compound & symmetry & system & functional & remark & E_form (E_F at midgap) [eV] \\
\hline
In2AlAs3 & I-4m2 & Cr on In's site, in the growth that favours it most & r2SCAN+rVV10 with HSE06 band edges & - & 1.31 \\
Y2ZnS4 & Pnma & interstitial Y, in the growth that favours it most & r2SCAN with HSE06 band edges & further charges may be stable & 0.54 \\